{"formula": "InAl₃As₄", "sg": "P4̄3m, #215", "case": "v_As defect", "xc": "r²SCAN with HSE06 band edges", "number of unpaired spins in charge state +3": 0.00, "number of unpaired spins in charge state +1": 0.00, "number of unpaired spins in charge state 0": 1, "number of unpaired spins in charge state -1": 0.00, "number of unpaired spins in charge state -2": 1, "number of unpaired spins in charge state -3": 0.00}